Q: What does r2SCAN give for alpha-titanium?
A: The volume of the unit cell (2 atoms) is 34.71 Å³.

Task: estimate the MS2 result for AlAgScLi [F-43m].
Answer: unit cell volume (Z = 4) 269.0 Å³

Q: What does PBEsol give for BiNa2Rb [Fm-3m]?
A: The unit cell volume is 505.7 Å³ and the number of atoms in the cell is 16.

Task: estimate the SevenNet-0 (machine-learned potential) result for Sc3In2N5 [C2/m].
Answer: unit cell volume 241.8 Å³ and number of formula units Z 2

Q: What does r2SCAN give for RuNa2O4 [Fddd]?
A: The unit cell volume (56 atoms) is 820.4 Å³.

Q: What does PBEsol give for Cd3PbTeSSe2 [Cm]?
A: The unit cell volume (Z = 2) is 471.2 Å³.

Q: What does r2SCAN+rVV10 give for Ra2PI [R-3m]?
A: The volume of the conventional unit cell (hexagonal axes, Z = 3) is 522.6 Å³ and the volume per atom is 43.55 Å³.

Q: What does PBE+rVV10L give for Hg2SrNa [Fm-3m]?
A: The conventional cell volume is 459.6 Å³, the number of atoms in the cell is 16 and the volume per atom is 28.72 Å³.

Task: estimate the r2SCAN result for Al2GaP3 [I-4m2].
Answer: unit cell volume (Z = 2) 245.0 Å³ and volume per atom 20.42 Å³

Task: estimate the r2SCAN result for thortveitite-type indium disilicate.
Answer: volume of the conventional unit cell 263.8 Å³ and number of atoms in the cell 22

Task: estimate the r2SCAN result for Na3Mo4O13 [Fmm2].
Answer: conventional cell volume (80 atoms) 973.6 Å³

Q: What does MACE-MPA-0 (machine-learned potential) give for potassium hydrogen selenite (KHSeO3) [P-1]?
A: The unit cell volume is 192.4 Å³ and the number of atoms in the cell is 12.